Computed values

tungsten iron nickel boride W₂FeNiB₂ (Pmn2₁), without spin polarization by r2SCAN → shear modulus 200 GPa, Young's modulus 503 GPa
zinc-blende GaP (F-43m) by PBEsol → longitudinal speed of sound in a polycrystal 6.123 km/s, transverse speed of sound in a polycrystal 3.574 km/s, elastic Debye temperature 434.2 K; vs lab value: longitudinal speed of sound 6.32 km/s (298 K), transverse speed of sound 3.75 km/s, Debye temperature 456 K (zincblende)
calcium gold nitride CaAuN (P4₂/mmc) by HSE06 with spin-orbit coupling → band gap by HSE06 with spin-orbit coupling 0.21 eV, inversion energy by HSE06 (negative if inverted) 0.21 eV, topological band gap by HSE06 0.00 eV
intermetallic BeAl₃ (Pm3̄m) by r2SCAN → formation energy 0.16 eV/atom
rubidium titanium oxide Rb₂TiO₃ (P2₁/m) by HSE06 → computed least direct gap 5.09 eV
wurtzite ZnO (P6₃mc), pressurized to 2 GPa by PBEsol on HSE06 bands + SOC → electron mobility at 300 K (mean over directions) 296.9 cm²/(V s), electron mobility at 300 K (in the basal plane) 321.3 cm²/(V s), electron mobility at 300 K (along c) 248.3 cm²/(V s); vs lab value: ZnO (adamantine, P63mc) at ambient pressure: electron mobility 200 cm²/(V s) (300 K, Hall mobility); ZnO (wurtzite, P63mc) at ambient pressure: electron mobility 150 cm²/(V s) (single crystal, in the basal plane, 300 K, Hall mobility), electron mobility 170 cm²/(V s) (single crystal, along c, 300 K, Hall mobility)
C3 Si2 Ti1 (P3m1), +1.5% biaxial strain parallel to (0001) by GW (G0W0@PBE) → computed band gap 1.66 eV
Cs2SnBr4Cl2 (I4/mmm) by SCAN (remark: doubtful: it includes the strain energy of another functional's geometry) → formation energy -1.62 eV/atom
RbCuO (Pnma) by HSE06 → computed least direct gap 2.49 eV, density 3.88 g/cm³, energy above competing phases 8 meV/atom
wurtzite InN (P6₃mc), -1.2% biaxial strain parallel to (0001) by TPSS → energy relative to the unstrained cell 3.818 meV/atom, mean in-plane stress, positive in tension -2.869 GPa
Ba2 Cu1 O1 P1 (P6₃/mmc) by HSE06 → computed band gap 0.22 eV
Br4 I1 Si2 (P1̄) by HSE06 → computed least direct gap 3.47 eV